DFT results

crystal  space group  case  method  remark  result  experiment
Pm-3m MgAu(110) on Cmc21 Si2N2O(010)  -  -  r²SCAN+rVV10  -  shortest film–substrate distance 1.99 Å; dipole potential step across the interface -0.51 eV  -
orthorhombic LaNi3B  Imma  -  r2SCAN  -  real part of the dielectric function at 633 nm -6.6; imaginary part of the relative permittivity at 633 nm 24  -
monoclinic BiTeSe  C2/m  -  r²SCAN + SOC  The undoped crystal's own electrons and holes change the coefficient by 10 μV/K or more up to 10¹⁹ per cm³ at 600 K and up to 10²⁰ at 900 K, and the second set's often at heavier doping and lower temperature too. Those values hang on the gap, and on giving electrons and holes the same relaxation time. r2SCAN usually makes a gap too narrow. HSE06 gives these bands a gap of 0.33 eV  Seebeck coefficient S of the undoped material at room temperature 96 uV/K; Seebeck coefficient S of the undoped material at 600 K 34 uV/K; Seebeck coefficient S of the undoped material at 900 K -4 uV/K  -
orthorhombic V2Te2O9  Fdd2  -  r2SCAN  -  B_0 40 GPa  -
orthorhombic CuAsSe  Pbcn  -  r2SCAN  -  energy above the convex hull 0.0 meV per atom; cohesive energy E_c 3.27 eV/atom; calculated density 5.62 g/cm^3  density = 5.5 g/cm³ (single crystal, measured density)
CsCl-type NiAl  -  -  PBE+D3  -  C33 227 GPa; C44 132 GPa; C66 132 GPa  C44 = 112 GPa (B2, single crystal, 298 K)
tetragonal YAgSe2  P-421m  -  optB88-vdW  -  mean atomic volume 24.8 Å³/atom  -
tetragonal Pd15Sn4Te  P4/mmm  -  r2SCAN  -  V_zz at the Te nucleus 13.9 ×10²¹ V/m²; η_Q(Te) 0.00  -
rhombohedral BaTiO3  R3m  at 600 K  r2SCAN  -  phonon frequency below which 50% of the heat is carried 75 1/cm; phonon frequency below which 90% of the heat is carried 358 1/cm  -
orthorhombic LiYSnTe3  Imm2  -  HSE06  -  calculated E_g 1.47 eV  -
β-Li3TaO4  -  -  r2SCAN  -  V_zz at the Ta nucleus 6.70 ×10²¹ V/m²; η_Q(Ta) 0.52; size of the Ta NMR quadrupolar coupling C_Q 513 MHz; highest Ta NQR frequency 107 MHz  -
tetragonal CsNa2TaSe4  I-42m  -  r2SCAN  -  lowest Γ-point phonon frequency excluding acoustic modes (imaginary reported as negative) 38.59 1/cm  -